Computed values

* Ta₂SrBa₃S₉ (P3̄m1, trigonal): GGA-PBEsol stiffness matrix element C13 32.74 GPa, stiffness matrix element C33 61.52 GPa, stiffness matrix element C44 18.88 GPa, νH 0.301, longitudinal acoustic velocity (polycrystalline average) 4.031 km s⁻¹, aggregate shear-wave velocity VS 2.151 km s⁻¹